Computed values

According to DFT (r2SCAN), Li2MgIn [Fm-3m, no. 225] has a Δ_SC of 0.025 meV, a London penetration depth λ_L of 34 nm, a superconducting coherence length of 6300 nm, a phonon-enhanced Sommerfeld coefficient of 3.7 mJ/(K² mol of formula units), a density of states at the Fermi level for both spins of 0.29 per eV per atom and a ħω_p of 6.7 eV. According to hybrid DFT (HSE06), Ba2Zn [I4/mmm, no. 139] has a near-Fermi-level density of states (DOS, window half-width ≈ 0.4 eV) of 0.793 states/eV per atom.